DFT results

* RaPdO3 (P63mc): PBEsol orientationally averaged electronic relative permittivity ε_r,∞ 5.685, direction-averaged n(0) 2.384
* Sr4Bi2O (I4/mmm), mobile holes (h⁺): r2SCAN + SOC (remark: The undoped crystal's own electrons and holes change the coefficient by 10 μV/K or more up to 10¹⁸ per cm³ at 900 K, and the second set's often at heavier doping and lower temperature too. Those values hang on the gap, and on giving electrons and holes the same relaxation time. r2SCAN usually makes a gap too narrow. HSE06 gives these bands a gap of 0.86 eV) thermopower at 900 K for a doping level of 1e+18 cm⁻³ 434 μV/K, thermopower at 900 K for a doping level of 1e+19 cm⁻³ 368 μV/K, thermopower at 900 K for a doping level of 1e+20 cm⁻³ 185 μV/K, thermopower at 900 K for a doping level of 1e+21 cm⁻³ 50 μV/K
* ordered MoTe1.75Se0.25 (Cm), -3.6% biaxial strain in the (100) plane: r2SCAN+rVV10 (remark: doubtful: two programs disagree under rev-vdW-DF2) directionally averaged hole effective mass (harmonic mean) 0.896 m_0, strain-induced change in total energy 35.78 meV atom⁻¹
* K2HgSnSe4 (I-42m), at 300 K: r2SCAN+rVV10 phonon thermal conductivity along the a axis 0.57 W/(m·K), κ_L,b 0.57 W/(m·K), lattice thermal conductivity κ_l in the c direction 1.2 W/(m·K)
* AgIrO4 (P-1): r2SCAN calculated energy gap including spin-orbit interaction 0.00 eV
* Ta2TiCo9 (P-3m1), +3% biaxial strain in the (0001) plane, other dimensions held: PBEsol lowest zone-center optical phonon frequency (negative if imaginary) 94.06 cm^-1
* Co24Pt5 (I-43m): Meep, on r2SCAN wire-grid polarizer extinction ratio at 193 nm 11.6 dB, wire-grid polarizer transmittance at 193 nm 24 %
* Mg2Au5Zn (Pbam): r2SCAN Im ε_inter at ħω = 0.5 eV 124, Im ε_inter at ħω = 0.75 eV 46, Im ε_inter at ħω = 1 eV 26, Im ε_inter at ħω = 1.25 eV 20, Im ε_inter at ħω = 1.5 eV 16, Im ε_inter at ħω = 2 eV 12
* Sb2O3 (Pccn), N on O's site, site 8e at 0.15 0.06 0.86: r2SCAN with HSE06 band edges number of unpaired electrons (q = +1) 0.00, number of unpaired electrons (q = 0) 1, number of unpaired electrons (q = -1) 0.00
* CuNi2InSb (P3m1): MS-PBEl atomic volume 15.7 Å3/atom
* C6H10Cl2CuN14 (P21/c): r2SCAN+rVV10 hole effective mass along c 0.74 m_0, hole effective mass along [010] 1.9 m_0
* Li2Mg2Cu (R-3m), (0001) surface: r2SCAN specific surface energy 0.73 J/m2